First-principles data

[r²SCAN+U] TiLa3O6 in Cmc21, no. 36: net magnetization = 0.10 Bohr magnetons per atom
[r²SCAN+rVV10] BiAu2K4As in Amm2, no. 38: electron m* (∥ a) = 0.17 m₀, electron effective mass me* along the b direction = 0.67 m₀, electron effective mass along c = 0.88 m₀